First-principles data

When Tm5Re2O12 (C2/m, no. 12) is calculated with PBEsol+U, the static dielectric constant is 16.4. When Na3Ce2AgSe6 (C2/m, no. 12) is calculated with r²SCAN+rVV10, the electron density of states mass is 27 m_e, the effective density of conduction states at 300 K is 3.5e+21 per cm³, the distance to the next conduction band is 0.00 eV, the hole mass is 3.6 m_e, the hole density of states mass is 6.5 m_e and the effective density of valence states at 300 K is 4.2e+20 per cm³. We ran r²SCAN on TlCaRhF6 (Imma, no. 74) and found that its electron density of states mass is 6.1 m_e, its effective density of conduction states at 300 K is 3.8e+20 per cm³, its distance to the next conduction band is 0.88 eV, its hole mass is 4.4 m_e, its hole density of states mass is 9.5 m_e and its effective density of valence states at 300 K is 7.4e+20 per cm³. We ran PET-OMat-S (machine-learned potential) on Nb4Mo3Ir2 (P-3m1, no. 164) and found that its shear modulus (Hill average) is 78.81 GPa, its Young's modulus (Hill average) is 212.1 GPa, its elastic constant C11 is 333.6 GPa, its elastic constant C12 is 180.2 GPa, its elastic constant C13 is 176.0 GPa and its elastic constant C33 is 331.2 GPa. We ran r²SCAN+rVV10 on AgCuHgGeTe4 (I-4, no. 82) and found that its bulk modulus is 50 GPa. When Y2IrPd (P4/mmm, no. 123) is calculated with r²SCAN, the volume is 20.6 Å³ per atom. When Cd4GeTe2Se4 (Cc, no. 9) is calculated with HSE06+D3, the volume is 27.4 Å³ per atom. When Y2AsO (Pmmn, no. 59) is calculated with r²SCAN, the nearest neighbours (Y–O) is 2.24 Å and the nearest neighbours (Y–As) is 2.93 Å. We ran r²SCAN+rVV10 on C11H11ClN2O3 (P-1, no. 2) and found that its elastic constant (C44) is 7.1 GPa, its elastic constant (C55) is 8.3 GPa, its elastic constant (C66) is 3.2 GPa, its elastic constant (C14) is 1.3 GPa, its elastic constant (C15) is 0.8 GPa and its elastic constant (C16) is -1.2 GPa. When a (101) slab of Ba2ZnF6 (I4/mmm, no. 139) (terminated by half a layer of F, with Ba beneath, from the bulk band edges) is calculated with r²SCAN, the surface electron affinity is 1.37 eV. We ran r²SCAN+rVV10 on graphite/1L-Bi2Te3 and found that its unrelaxed work of separation is 0.269 J/m², its work function of the contact is 4.31 eV and its change of vacuum level on adding the sheet is 0.256 eV. When P6/mmm YCo5(10-10) on Pnma Ni2Si(001) is calculated with r²SCAN+rVV10, the work of separation is 4.76 J/m², the shortest distance across is 2.27 Å and the contact potential is 0.05 eV. When LiRuF6 (R-3, no. 148) is calculated with DFT-LDA (remark: doubtful: it relaxed to a cell whose proportions differ from the given one's by over 8%), the calculated band gap is 0.65 eV. We ran r²SCAN on LaPd6Al (P4/mmm, no. 123) and found that its formation energy is -0.69 eV per atom. We ran r²SCAN+rVV10 with HSE06 band edges on NdBO3(101) on a rhombohedral Al2O3(01-12) substrate (remark: 4f levels left out) and found that its valence offset (film less substrate) is -0.304 eV and its conduction offset (film less substrate) is -2.08 eV. We ran r²SCAN+rVV10 on C3H8CaNO7P (P21, no. 4) and found that its gap slope with pressure is 57.3 meV/GPa, its calculated gap slope with log volume is -2.09 eV, its calculated least direct gap slope with log volume is -2.22 eV and its hydrostatic bulk modulus is 36.4 GPa. We ran r²SCAN+rVV10 on Rb3K2InBr6 (C2/m) and found that its elastic constant (C44) is 18.1 GPa, its elastic constant (C55) is 5.8 GPa, its elastic constant (C66) is 4.3 GPa, its elastic constant (C15) is 6.5 GPa, its elastic constant (C25) is -3.3 GPa and its elastic constant (C35) is -2.8 GPa. When MgAgCl3 (R-3, no. 148) is calculated with PET-OMAD-S (machine-learned potential) (remark: without LO-TO splitting), the highest zone-center phonon frequency is 290 cm⁻¹. We ran r²SCAN on EuNbF6 (R-3m, no. 166) and found that its energy above hull is 75 meV/atom, its cohesive energy is 5.31 eV/atom and its density is 3.57 g/cm³. We ran r²SCAN on La6AuSi2 (Immm, no. 71) and found that its net magnetic moment is 0.04 μB per atom. When CaZn17Al (R3m, no. 160) is calculated with r²SCAN, the nearest neighbours (Zn–Zn) is 2.52 Å, the nearest neighbours (Zn–Al) is 2.74 Å and the nearest neighbours (Ca–Zn) is 3.10 Å. When monolayer GaSe on Ni(100) is calculated with r²SCAN+rVV10 with HSE06 band edges (remark: this method failed a lab check: a barrier's change between two contacts, against spectra), the electron barrier is 0.938 eV and the hole barrier is 2.05 eV. We ran rSCAN on MnAu2Ga (Fm-3m, no. 225) and found that its calculated band gap is 0.00 eV. When mobile electrons in η-TiNi3 (P63/mmc, no. 194) is calculated with r²SCAN + SOC (remark: The undoped crystal's own electrons and holes change the coefficient by 10 μV/K or more up to 10²¹ per cm³ at 300 K, up to 10²¹ at 600 K and up to 10²¹ at 900 K, and the second set's often at heavier doping and lower temperature too. Those values, of which some even have their sign reversed, hang on the overlap, and on giving electrons and holes the same relaxation time), the Seebeck coefficient at 900 K (doping 1e+21 per cm³) is 3 μV/K. We ran r²SCAN on Ba4GeN4 (P-1, no. 2) and found that its electrons per atom (filled shells, N 2p) is 4.6 and its band centre from the valence band top (filled shells, N 2p) is -1.25 eV. We ran r²SCAN on Ti5Cu7 (P-3m1, no. 164) and found that its density of states within about 0.4 eV of the Fermi level is 0.894 states/eV per atom, its spin polarisation near the Fermi level is 5.90 % and its largest spin moment on one atom is 0.853 μB. We ran r²SCAN + SOC on p-type conduction in C4H14CaN2O7 (P-1, no. 2) and found that its Seebeck coefficient at 300 K (doping 1e+18 per cm³) is 697 μV/K, its Seebeck coefficient at 300 K (doping 1e+19 per cm³) is 499 μV/K, its Seebeck coefficient at 300 K (doping 1e+20 per cm³) is 302 μV/K and its Seebeck coefficient at 300 K (doping 1e+21 per cm³) is 107 μV/K. When NaOH·H2O (Pbca) is calculated with r²SCAN+rVV10, the electron mass within layers is 0.49 m_e, the electron density of states mass is 0.50 m_e, the effective density of conduction states at 300 K is 8.8e+18 per cm³, the distance to the next conduction band is 0.98 eV, the hole mass is 11 m_e and the hole mass within layers is 8.2 m_e. When K2In2As2O (C2/m) is calculated with HSE, the calculated band gap is 1.43 eV. We ran r²SCAN+rVV10 and r²SCAN on ordered SnTe0.25S0.75 (Pm, no. 6) (remark: signs depend on the cell's orientation) and found that its piezoelectric strain coefficient (d11) is 17.9 pC/N, its piezoelectric strain coefficient (d12) is -2.4 pC/N, its piezoelectric strain coefficient (d13) is -10.2 pC/N, its piezoelectric strain coefficient (d15) is 5.8 pC/N, its piezoelectric strain coefficient (d24) is -2.6 pC/N and its piezoelectric strain coefficient (d26) is 7.8 pC/N. When Ba2RhTaO6 (P63/mmc) is calculated with HSE, the calculated band gap is 3.68 eV. When mobile electrons in RbGaH2AsO4F3 (C2/c, no. 15) is calculated with r²SCAN + SOC, the Seebeck coefficient at 900 K (doping 1e+18 per cm³) is -561 μV/K, the Seebeck coefficient at 900 K (doping 1e+19 per cm³) is -364 μV/K and the Seebeck coefficient at 900 K (doping 1e+20 per cm³) is -178 μV/K.